Calculated properties

PBE+SOC run on lithium bromide [P63/mmc] finished: cell volume = 84.71 Å³, number of formula units Z = 2
r2SCAN+rVV10 run on Rh3MnSb4 [C2/m] finished: volume of the conventional unit cell (16 atoms) = 311.4 Å³
PET-MAD-S 1.6 (machine-learned potential) run on titanium [Im-3m] finished: volume of the unit cell (2 atoms) = 34.64 Å³, volume per atom = 17.32 Å³
PET-MAD-S 1.6 (machine-learned potential) run on rocksalt rubidium chloride finished: unit cell volume = 289.2 Å³, number of atoms in the cell = 8
r2SCAN+D3(BJ) run on W3S4Se2 [Cm] finished: unit cell volume (Z = 2) = 338.5 Å³
DFT (PBEsol) run on Cu2Sn2As2PSb [P1] finished: cell volume V = 191.9 Å³, number of atoms in the cell = 8
r2SCAN meta-GGA run on BeCN2 [Pna21] finished: conventional cell volume (Z = 4) = 98.24 Å³
rigid-ion Morse (force field) run on Ruddlesden-Popper Sr2TiO4 [I4/mmm] finished: cell volume = 193.8 Å³, number of atoms in the cell = 14
DFT (PBE) run on Ca3Sb [P63/mmc] finished: conventional cell volume = 252.0 Å³, number of formula units Z = 2
PET-OMat-S (machine-learned potential) run on NiPtGe2 [Pmc21] finished: unit cell volume = 121.9 Å³, number of atoms in the cell = 8, volume per atom = 15.23 Å³
PET-OMAD-S (machine-learned potential) run on tetragonal hafnium(IV) oxide finished: unit cell volume (Z = 2) = 65.20 Å³, volume per atom = 10.87 Å³
vdW-DF3-opt2 run on AgKGe2H6 [Pm] (remark: doubtful: it relaxed to a cell whose proportions differ from the given one's by over 8%) finished: cell volume V = 166.3 Å³, number of atoms in the cell = 10
r2SCAN+rVV10 run on AuRb2CsO2 [Pnma] finished: unit-cell volume (24 atoms) = 606.7 Å³
r2SCAN+U run on Mo2Ni9O16 [C2/m] finished: unit cell volume (Z = 2) = 587.5 Å³, volume per atom = 10.88 Å³
r2SCAN+rVV10 run on BiInZr [I4/mmm] finished: volume of the unit cell = 306.5 Å³, number of formula units Z = 4, volume per atom = 25.54 Å³
RPBE run on europium(III) tungstate [C2/c] finished: volume of the conventional unit cell = 1053 Å³, number of formula units Z = 4
EAM (force field) run on Cu2NiTaTi [P4/nmm] (remark: doubtful: it relaxed to a cell whose proportions differ from the given one's by over 8%) finished: conventional cell volume (10 atoms) = 141.2 Å³, volume per atom = 14.12 Å³
PET-OMAD-S (machine-learned potential) run on Co3Pt2PdO6 [C2/m] finished: cell volume = 241.5 Å³, number of atoms in the cell = 24, volume per atom = 10.06 Å³
HSE06 hybrid DFT run on Be2SeS [Pna21] finished: unit cell volume = 250.2 Å³, number of formula units Z = 4
PET-MAD-S 1.6+D3(BJ) (machine-learned potential) run on C8H10N2O6 [P1] finished: cell volume V = 234.5 Å³, number of formula units Z = 1
r2SCAN-L run on GaAg3Sr [I4mm] finished: volume of the unit cell (Z = 2) = 230.8 Å³, volume per atom = 23.07 Å³
DFT (PBE) run on ZnMg3S4 [P-6m2] finished: cell volume (8 atoms) = 172.8 Å³
DFT (PBE) run on Al6N5P [Cm] finished: conventional cell volume = 288.8 Å³, number of atoms in the cell = 24, volume per atom = 12.04 Å³
DFT (PBEsol) run on GaZnBaSi2 [I-4m2] finished: unit cell volume = 203.1 Å³, number of atoms in the cell = 10
r2SCAN+rVV10 run on Ca3Ba3As4P2 [P-62m] finished: unit cell volume (12 atoms) = 363.1 Å³
DFT (PBEsol) run on Ag8Pd [I4/mmm] finished: unit-cell volume = 294.7 Å³, number of formula units Z = 2, volume per atom = 16.37 Å³
MS1 run on Pd6Te3Se [R3] finished: cell volume V (hexagonal axes, 30 atoms) = 609.4 Å³, volume per atom = 20.31 Å³
r2SCAN meta-GGA run on AgYS2 [Imma] finished: unit cell volume = 353.3 Å³, number of atoms in the cell = 16, volume per atom = 22.08 Å³
r2SCAN meta-GGA run on cotunnite-type plumbous fluoride finished: unit-cell volume (12 atoms) = 191.5 Å³, volume per atom = 15.96 Å³
r2SCAN meta-GGA run on RuLa2P2 [P4/nmm] finished: cell volume V (Z = 2) = 238.6 Å³, volume per atom = 23.86 Å³
r2SCAN+rVV10 run on Bi3Ni3Ti2 [P4/nmm] finished: unit cell volume (Z = 10) = 1609 Å³, volume per atom = 20.11 Å³
DFT (PBEsol) run on HfWAlC [P-6m2] finished: unit cell volume = 115.6 Å³, number of formula units Z = 2, volume per atom = 14.45 Å³